{"formula": "orthorhombic Pd₃CoFe₂", "sg": "Cmmm", "xc": "r²SCAN", "E above hull [meV/atom]": 93, "cohesive energy of the solid [eV atom⁻¹]": 4.48, "density of states at the Fermi level [per eV per atom]": 0.61, "bare linear specific-heat coefficient γb [mJ/(mol K²)]": 8.70, "D_calc [g cm⁻³]": 10.01}
{"formula": "monoclinic Au₂Y₅", "sg": "C2/c", "xc": "r²SCAN", "E above hull [meV/atom]": 29, "cohesive energy of the solid [eV atom⁻¹]": 4.50, "density of states at the Fermi level [per eV per atom]": 0.83, "bare linear specific-heat coefficient γb [mJ/(mol K²)]": 13.72, "D_calc [g cm⁻³]": 7.02, "formation energy with SOC [eV atom⁻¹]": -0.610}
{"formula": "Pt4SnSb3", "sg": "Pmm2", "xc": "r²SCAN", "E above hull [meV/atom]": 8, "cohesive energy of the solid [eV atom⁻¹]": 4.68, "density of states at the Fermi level [per eV per atom]": 0.38, "bare linear specific-heat coefficient γb [mJ/(mol K²)]": 7.12, "D_calc [g cm⁻³]": 12.67, "formation energy with SOC [eV atom⁻¹]": -0.441}
{"formula": "tetragonal Au₅MgGe", "sg": "P4/mmm", "xc": "r²SCAN", "E above hull [meV/atom]": 101, "cohesive energy of the solid [eV atom⁻¹]": 3.38, "density of states at the Fermi level [per eV per atom]": 0.34, "bare linear specific-heat coefficient γb [mJ/(mol K²)]": 5.53, "D_calc [g cm⁻³]": 14.03, "formation energy with SOC [eV atom⁻¹]": -0.141}
{"formula": "tetragonal ordered InP₀.₄As₀.₆", "sg": "I4̄m2", "xc": "PET-OMAD-S (machine-learned potential)", "lowest optical phonon frequency at Γ (imaginary shown as negative) [cm⁻¹]": 43.27, "αV/3 (300 K) [×10⁻⁶ K⁻¹]": 4.402, "average Grüneisen parameter at 300 K": 0.526, "Cp(300 K) [J/(mol K)]": 46.82, "entropy at 298.15 K [J/(mol K)]": 74.62}
{"formula": "Sr2Zn2GeSi", "sg": "P-6m2", "xc": "r²SCAN", "E above hull [meV/atom]": 1, "cohesive energy of the solid [eV atom⁻¹]": 3.09, "density of states at the Fermi level [per eV per atom]": 0.16, "bare linear specific-heat coefficient γb [mJ/(mol K²)]": 2.22, "D_calc [g cm⁻³]": 4.66}
{"formula": "monoclinic RuSnS", "sg": "P2₁/c", "xc": "r²SCAN", "E above hull [meV/atom]": 83, "cohesive energy of the solid [eV atom⁻¹]": 4.52, "density of states at the Fermi level [per eV per atom]": 0.42, "bare linear specific-heat coefficient γb [mJ/(mol K²)]": 3.00, "D_calc [g cm⁻³]": 7.38, "formation energy with SOC [eV atom⁻¹]": -0.348}
{"formula": "orthorhombic Al₈PdIr₂", "sg": "Immm", "xc": "r²SCAN", "E above hull [meV/atom]": 107, "cohesive energy of the solid [eV atom⁻¹]": 4.90, "density of states at the Fermi level [per eV per atom]": 0.23, "bare linear specific-heat coefficient γb [mJ/(mol K²)]": 6.1, "D_calc [g cm⁻³]": 7.07, "formation energy with SOC [eV atom⁻¹]": -0.611}
{"formula": "CaNiIn2", "sg": "Cmcm", "xc": "r²SCAN", "E above hull [meV/atom]": 2, "cohesive energy of the solid [eV atom⁻¹]": 3.33, "density of states at the Fermi level [per eV per atom]": 0.46, "bare linear specific-heat coefficient γb [mJ/(mol K²)]": 4.32, "D_calc [g cm⁻³]": 6.40}
{"formula": "orthorhombic CoFeHf", "sg": "Imma", "xc": "r²SCAN", "E above hull [meV/atom]": 49, "cohesive energy of the solid [eV atom⁻¹]": 5.52, "density of states at the Fermi level [per eV per atom]": 0.62, "bare linear specific-heat coefficient γb [mJ/(mol K²)]": 4.38, "D_calc [g cm⁻³]": 11.54, "formation energy with SOC [eV atom⁻¹]": -0.273}
{"formula": "Ni2STe", "sg": "P-4m2", "xc": "PBEsol+DMFT", "Sommerfeld parameter γ [mJ/(mol K²)]": 10.756}
{"formula": "NbFePt6", "sg": "P4/mmm", "xc": "r²SCAN", "E above hull [meV/atom]": 0.0, "cohesive energy of the solid [eV atom⁻¹]": 6.16, "density of states at the Fermi level [per eV per atom]": 0.49, "bare linear specific-heat coefficient γb [mJ/(mol K²)]": 9.28, "D_calc [g cm⁻³]": 18.04, "formation energy with SOC [eV atom⁻¹]": -0.492}